{"formula": "rhombohedral Lu2AsSb", "sg": "R-3m, No. 166", "xc": "SevenNet-l3i5 (machine-learned potential)", "stiffness matrix element C44 [GPa]": 53.44, "Hill-averaged Poisson ratio": 0.290, "longitudinal sound velocity vl (polycrystalline) [km/s]": 3.676, "isotropic aggregate VS [km/s]": 2.000, "Debye temperature from elastic constants [K]": 224.8}
{"formula": "trigonal Mg2Ga2SeS4", "sg": "P-3m1, No. 164", "case": "Fe-for-Mg substitution, growth conditions most conducive to defect formation", "xc": "r2SCAN+rVV10 with HSE06 band edges", "formation energy (charge +2, Fermi level at VBM) [eV]": 0.01, "formation energy (charge +1, Fermi level at VBM) [eV]": -0.36, "formation energy (charge 0, Fermi level at VBM) [eV]": 0.24, "formation energy (charge -1, Fermi level at VBM) [eV]": 2.27}
{"formula": "monoclinic Pd2Cu3In2", "sg": "C2/m, No. 12", "case": "lattice fixed to that of Pd2Au3In2", "xc": "MACE-MPA-0 (machine-learned potential)", "incompressibility [GPa]": 33}
{"formula": "trigonal PbHg5S2Te4", "sg": "P3m1, No. 156", "xc": "r2SCAN+rVV10", "cell volume per atom [Å3/atom]": 33.0}
{"formula": "trigonal NaBaInTe2", "sg": "P3m1, No. 156", "xc": "r2SCAN+rVV10", "interlayer sliding barrier [meV Å⁻²]": 1.96, "barrier height for layer gliding (at the higher-barrier gap where there are two) [meV Å⁻²]": 1.96}
{"formula": "Ta2P", "sg": "I4/mcm", "xc": "PET-MAD-S 1.6 (machine-learned potential)", "cell volume per atom [Å3/atom]": 15.3}
{"formula": "Zr2Ni2In", "sg": "Cmmm", "xc": "r²SCAN", "interband part of Im ε(ω) at a photon energy of 3 eV": 17, "interband part of Im ε(ω) at a photon energy of 5 eV": 9.0}
{"formula": "trigonal VNi4Si5", "sg": "P3m1, No. 156", "xc": "MACE-MPA-0 (machine-learned potential)", "remark": "without LO-TO splitting", "ω_max(Γ) [1/cm]": 332}